DFT results

According to DFT-r2SCAN, LuPtAl (P-62m) has a bulk modulus B0 of 129 GPa. According to DFT-r2SCAN, AgCu5F12 (P-1) has an enthalpy of formation of -1.7 eV atom⁻¹. According to DFT-r2SCAN, PdCu6Zn (Fm-3m) has an enthalpy of formation of -0.1 eV atom⁻¹. According to DFT-r2SCAN, RhGeO4 (I41md) has a σ_abs/V for a small spherical nanoparticle in water at λ = 400–700 nm of 7.8 μm²/μm³ and a σ_abs/V for a small spherical nanoparticle in water at λ = 700–1350 nm of 9.1 μm²/μm³. According to r2SCAN with HSE06 band edges, Te-site Sb in Y6TeO12 (R-3) (remark: further charges may be stable) has a zero-phonon line for electron capture in charge state 0 of 3.67 eV, a lattice relaxation energy for electron capture by the 0 charge state of 1.23 eV, an average vibrational quantum for electron capture by a centre of charge 0 of 52 meV, a lower bound on the HR factor for electron capture at charge 0 of 23.6, a classical energy barrier to non-radiative electron capture by the defect in charge state 0 of 1.21 eV and an emission peak energy for radiative electron capture in charge state 0 of 2.44 eV. According to HSE12, MgBe3Ge4P8 (C2) (-0.75% biaxial strain in the (001) plane) has a computed bandgap of 1.9 eV. According to r2SCAN+rVV10 with HSE06 band edges, P63/mmc Ti3Al(0001) on P4bm Ba2TiSi2O8(100) (remark: this method failed a lab check: a barrier's change between two metals on one substrate) has an Ec − EF at the interface of 1.14 eV and an EF − Ev at the interface of 4.72 eV. At the r2SCAN + SOC level, holes in SiTe2 (I-42d) (remark: The undoped crystal's own electrons and holes change the coefficient by 10 μV/K or more up to 10¹⁸ per cm³ at 900 K, and the second set's often at heavier doping and lower temperature too. Those values hang on the gap, and on giving electrons and holes the same relaxation time. r2SCAN usually makes a gap too narrow. HSE06 gives these bands a gap of 1.35 eV) shows a Seebeck coefficient S at T = 900 K and doping concentration 1e+18 cm⁻³ of 596 μV/K, a Seebeck coefficient S at T = 900 K and doping concentration 1e+19 cm⁻³ of 436 μV/K, a Seebeck coefficient S at T = 900 K and doping concentration 1e+20 cm⁻³ of 258 μV/K and a Seebeck coefficient S at T = 900 K and doping concentration 1e+21 cm⁻³ of 133 μV/K. According to RPA+ on r2SCAN's orbitals, diffusion of As-site S via As vacancies in GaAs (doubly negative) (remark: this method missed its lab check) has an E_mig for diffusion in three dimensions of 3.03 eV. According to DFT-r2SCAN, VNi4Pt3 (I4/mmm) has a σ_abs/V for a small spherical nanoparticle in water at λ = 400–700 nm of 10 μm²/μm³ and a σ_abs/V for a small spherical nanoparticle in water at λ = 700–1350 nm of 2.6 μm²/μm³. At the DFT-r2SCAN level, Mg2NiPdGa4 (Amm2) shows a Re εr at 633 nm wavelength of -4.0 and an optical dielectric constant (imaginary part, 633 nm) of 14. According to r2SCAN+rVV10, corrected for spin-orbit coupling, rock-salt RbI has an enthalpy of formation of -1.7 eV atom⁻¹. When RbI (Fm-3m) is measured, the formation enthalpy is -328.7 kJ/mol, or -1.703 eV/atom (298 K).